At the SOGGA11 level, Ru2SrSe6 [P-31m] shows a unit-cell volume of 199.8 Å³ and a number of atoms in the cell of 9.
At the DFT-PBE level, CoMnSr2O6 [Fm-3m] shows a unit-cell volume of 455.4 Å³ and a number of formula units Z of 4.
At the DFT (r2SCAN) level, SrAs2Sc2O7 [R32] shows a unit-cell volume (hexagonal axes) of 645.5 Å³ and a number of formula units Z of 3.
At the DFT (r2SCAN) level, SnRhNb [F-43m] shows a unit-cell volume of 234.4 Å³, a number of atoms in the cell of 12 and a volume per atom of 19.53 Å³.
At the DFT (r2SCAN) level, HfVAl [Amm2] shows a unit-cell volume (Z = 8) of 411.6 Å³.
At the DFT (r2SCAN) level, TiSrSi2O7 [Cmcm] shows a unit-cell volume (Z = 4) of 548.2 Å³ and a volume per atom of 12.46 Å³.
According to r2SCAN+rVV10, Au2BaSiSe4 [I222] has a unit-cell volume (Z = 2) of 431.4 Å³ and a volume per atom of 26.96 Å³.
At the HSE06+D3 level, C6H17AsN2O5 [P-1] shows a unit-cell volume (Z = 2) of 506.7 Å³.
At the DFT-PBEsol level, Nb3ZrC4 [Cmmm] shows a unit-cell volume (16 atoms) of 182.2 Å³.
At the DFT (r2SCAN) level, Ti3NbSi4 [Pmmm] shows a unit-cell volume of 118.4 Å³ and a number of atoms in the cell of 8.
According to r2SCAN+rVV10, YNaCl4 [P2/m] has a unit-cell volume of 160.3 Å³ and a number of formula units Z of 1.
At the MACE-MPA-0 (machine-learned potential) level, TiHfMg2O6 [P4/mmm] shows a unit-cell volume of 124.1 Å³ and a number of formula units Z of 1.
According to PET-OMat-S (machine-learned potential), MgHfCu2 [P4/mmm] has a unit-cell volume of 65.74 Å³ and a number of atoms in the cell of 4.
According to DFT-PBEsol, Zn [P-3m1] has a unit-cell volume of 70.80 Å³, a number of atoms in the cell of 5 and a volume per atom of 14.16 Å³.
According to DFT (r2SCAN), NbAg3Cl2F6 [C2/m] has a unit-cell volume (Z = 2) of 439.9 Å³.
At the rVV10 level, Ge3Bi2Se2Te4 [R3m] shows a unit-cell volume (hexagonal axes) of 1006 Å³ and a number of formula units Z of 3.